Simulation summary

formula	symmetry	system	method	remark	thermopower at room temperature for a doping level of 1e+18 cm⁻³ [uV/K]	thermopower at room temperature for a doping level of 1e+19 cm⁻³ [uV/K]	thermopower at room temperature for a doping level of 1e+20 cm⁻³ [uV/K]	thermopower at room temperature for a doping level of 1e+21 cm⁻³ [uV/K]
double perovskite barium holmium niobate	-	positive charge carriers (holes)	r2SCAN + spin-orbit coupling	-	750	552	355	168
Ti(AsO4)F	C2/c	electrons	HSE06 + spin-orbit coupling	-	-670	-473	-283	-122
Ba2Zn2Sb2O	P63/mmc	electrons	r2SCAN + spin-orbit coupling	The undoped crystal's own electrons and holes change the coefficient by 10 μV/K or more up to 10¹⁸ per cm³ at 900 K, and the second set's often at heavier doping and lower temperature too. Those values hang on the gap, and on giving electrons and holes the same relaxation time. r2SCAN usually makes a gap too narrow. HSE06 gives these bands a gap of 0.85 eV	-479	-284	-113	-31
Ba2CaP2O8	C2/m, no. 12	conduction electrons	r2SCAN + spin-orbit coupling	-	-447	-253	-93	-24